{"compound": "TiMo3N4", "space_group": "P-6m2", "method": "PBEsol", "volume of the conventional unit cell [Å³]": 77.64, "number of formula units Z": 1}
{"compound": "RbTl2LaCl6", "space_group": "R3", "method": "r²SCAN+rVV10", "unit cell volume (hexagonal axes, 30 atoms) [Å³]": 1035}